DFT results

When Cu3Au-type PtNi3 is calculated with DFT-LDA, the net magnetic moment is 2.29 μB/formula unit.

We ran r2SCAN meta-GGA on monoclinic ZrNb5Ru6 [No. 10] and found that its magnetic moment is 0.00 μB/formula unit.

We ran r2SCAN meta-GGA on orthorhombic LaNi2In [No. 51] and found that its total spin moment per formula unit is 0.00 μB.

We ran r2SCAN meta-GGA on orthorhombic ZrTi2O2 [No. 65] and found that its magnetic moment is 0.00 μB/formula unit.

When orthorhombic Ca3Cu3Ga8 [No. 71] is calculated with r2SCAN meta-GGA, the M_tot per f.u. is 0.00 μB.

When monoclinic Lu2AgCuTe4 [No. 10] is calculated with r2SCAN+rVV10, the magnetic moment is 0.00 μB per formula unit.

When monoclinic rubidium dititanate (Rb2Ti2O5) [No. 12] is calculated with r2SCAN+U, the magnetic moment is 0.00 μB per formula unit.

When monoclinic Ni2InSb3 [No. 6] is calculated with r2SCAN+rVV10, the magnetic moment per formula unit is 0.00 μB.

We ran r2SCAN+rVV10 on Ti3N2 [R-3c] and found that its net moment per formula unit is 0.00 μB.

We ran r2SCAN meta-GGA on tetragonal Mn2Ni2SbAs [No. 115] and found that its net moment is 8.06 μB/formula unit.

We ran r2SCAN meta-GGA on orthorhombic Zr2Ni3 [No. 43] and found that its net magnetic moment is 0.00 μB per formula unit.

When Fe3Al [Fm-3m] is calculated with PBEsol+SOC, the total magnetic moment is 6.06 μB/formula unit.

When rhombohedral ScTi2Ge2N6 [No. 166] is calculated with DFT (PBEsol), the magnetic moment is 0.00 μB per formula unit.

We ran r2SCAN meta-GGA on monoclinic PtCuSi2 [No. 11] and found that its net moment is 0.00 μB/formula unit.

We ran r2SCAN meta-GGA on HfZr2O2 [Amm2] and found that its total magnetic moment is 0.00 μB/formula unit.

We ran r2SCAN meta-GGA on orthorhombic Sc2Si [No. 62] and found that its magnetic moment is 1.82 μB/formula unit.

When Mg6CoNiAu4 [I4/mmm] is calculated with MVS (remark: another spin order may be lower), the net magnetic moment is 1.38 μB/formula unit.

When tetragonal ScZrCoZn [No. 99] is calculated with WC (remark: other calculations of this phase find no net moment), the total magnetization is 0.57 μB per formula unit.

When monoclinic copper metavanadate (CuV2O6) [No. 12] is calculated with DFT (PBE) (remark: other calculations of this phase find no net moment), the total magnetic moment is 1.00 μB per formula unit.

When cubic Ra2LuAsO6 [No. 225] is calculated with r2SCAN meta-GGA, the total magnetization is 0.00 μB per formula unit.

When rhombohedral Zn2GaSbO6 [No. 146] is calculated with HSE06 hybrid DFT, the magnetic moment per formula unit is 0.00 μB.

We ran HSEsol on tetragonal Ag15CuCd8Ge8Se32 [No. 81] and found that its total magnetic moment is 0.00 μB per formula unit.

We ran r2SCAN meta-GGA on cubic IrPS [No. 198] and found that its net moment is 0.00 μB/formula unit.

When orthorhombic NaInF4 [No. 65] is calculated with HSE06 hybrid DFT, the total spin moment per formula unit is 0.00 μB.